Calculated properties

* CaThF6 [Fm-3m]: r2SCAN meta-GGA lowest zone-centre optic mode frequency (negative when imaginary) 19.37 cm^-1, average electronic part of the relative permittivity 1.847, n∞ (orientational average) 1.359, optical anisotropy Δn (ne − no) 0.000